First-principles data

Bi2B6O9 (C2) was studied in r²SCAN+rVV10, where its total magnetization equals 0.00 μB per formula unit. Within r²SCAN, Mn2NiPd (P4/mmm, No. 123) is found to have a total magnetic moment per formula unit of 0.00 μB.